DFT results

According to MACE-MPA-0 (machine-learned potential), NiCuAl2 (P2/m) has a unit cell volume (4 atoms) of 51.96 Å³.
According to PET-OMat-S (machine-learned potential), SRO (Imma, No. 74) has a conventional cell volume (Z = 4) of 248.6 Å³.
At the PBE level, Zn3Bi (I4/mmm, No. 139) shows a cell volume V (8 atoms) of 164.9 Å³.
At the LDA level, Ta2In3 (P4/m) shows a cell volume (Z = 2) of 189.3 Å³.
At the PBEsol level, TaPt6Ga (Amm2, No. 38) shows a unit-cell volume of 725.5 Å³ and a number of atoms in the cell of 48.
According to r2SCAN, CaSiAs2 (I-42d, No. 122) has a volume of the unit cell of 386.9 Å³ and a number of atoms in the cell of 16.
At the r2SCAN+rVV10 level, RbTi2O3N (P-1) shows a volume of the conventional unit cell (14 atoms) of 205.7 Å³ and a volume per atom of 14.69 Å³.
At the SOGGA level, NiMoAlB2 (C2/m, No. 12) shows a volume of the unit cell of 206.7 Å³, a number of atoms in the cell of 20 and a volume per atom of 10.33 Å³.
At the PET-OMat-S+D3(BJ) (machine-learned potential) level, Ga2Al3P5 (I-4m2, No. 119) shows a unit-cell volume of 404.4 Å³ and a number of formula units Z of 2.
At the SevenNet-l3i5 (machine-learned potential) level, magnesium orthotitanate (P-3m1, No. 164) shows a unit-cell volume (14 atoms) of 162.8 Å³.
According to PET-OMat-S (machine-learned potential), Ti3VCr2N2 (P-3m1) has a volume of the unit cell (16 atoms) of 194.5 Å³.
According to r2SCAN, Hf6InN (R-3, No. 148) has a volume of the conventional unit cell (hexagonal axes) of 471.4 Å³, a number of formula units Z of 3 and a volume per atom of 19.64 Å³.
At the PET-OMat-S (machine-learned potential) level, Fe4Sb3AsS4 (P1, No. 1) shows a unit cell volume of 193.3 Å³, a number of formula units Z of 1 and a volume per atom of 16.11 Å³.
At the PBE level, GdSn3N5 (Cmcm, No. 63) shows a unit-cell volume (36 atoms) of 474.8 Å³ and a volume per atom of 13.19 Å³.
According to r2SCAN, Ga3InAs3Sb (Cm) has a cell volume of 409.4 Å³ and a number of formula units Z of 2.
At the r2SCAN level, Na2AgSbBr6 (Fm-3m, No. 225) shows a cell volume V (40 atoms) of 1362 Å³ and a volume per atom of 34.05 Å³.
At the BEEF-vdW level, Sb2OSSe (C2/m, No. 12) shows a cell volume (Z = 4) of 501.5 Å³ and a volume per atom of 25.08 Å³.
At the r2SCAN level, Nb2W2C3 (I4/mmm) shows a cell volume (14 atoms) of 167.7 Å³.
At the r2SCAN level, Li2AgSn (F-43m, No. 216) shows a volume of the unit cell (16 atoms) of 279.3 Å³.
According to r2SCAN+rVV10, RbLaHg2Br8 (P-1) has a volume of the conventional unit cell (12 atoms) of 425.8 Å³.
According to PBE, HfZr3O8 (C222, No. 21) has a volume of the conventional unit cell (24 atoms) of 348.3 Å³.
According to r2SCAN, TiRhPtZn (F-43m) has a unit cell volume of 229.6 Å³, a number of atoms in the cell of 16 and a volume per atom of 14.35 Å³.
At the MACE-MPA-0 (machine-learned potential) level, In3As2 (P-3m1, No. 164) (remark: doubtful: it relaxed to a cell whose proportions differ from the given one's by over 8%) shows a cell volume V (5 atoms) of 143.3 Å³ and a volume per atom of 28.66 Å³.
At the r2SCAN level, LaSnSi (Cmcm) shows a unit cell volume of 324.0 Å³ and a number of formula units Z of 4.
At the r2SCAN level, Pt4Ge2As3Se3 (P21, No. 4) shows a unit-cell volume of 447.6 Å³ and a number of formula units Z of 2.
At the r2SCAN+U level, iron(II) oxide (P42/mmc, No. 131) shows a cell volume of 147.5 Å³, a number of atoms in the cell of 12 and a volume per atom of 12.29 Å³.
According to r2SCAN+rVV10, MoTeO6 (P21) has a unit cell volume of 194.4 Å³ and a number of atoms in the cell of 16.
According to PBEsol, MgZn3O4 (I4/mmm, No. 139) has a unit cell volume (16 atoms) of 153.9 Å³.
According to rev-vdW-DF2, As2TeS2 (C2/m, No. 12) has a cell volume V of 481.6 Å³ and a number of formula units Z of 4.
According to PET-OMat-S (machine-learned potential), beta-GaAlO3 (C2/m, No. 12) has a unit cell volume of 203.9 Å³ and a number of formula units Z of 4.
At the PBEsol level, In2AlP3 (I4/mmm, No. 139) shows a unit-cell volume of 227.5 Å³ and a number of formula units Z of 2.
According to r2SCAN, RuRh2Ga3 (P-3m1, No. 164) has a unit cell volume (Z = 2) of 161.5 Å³.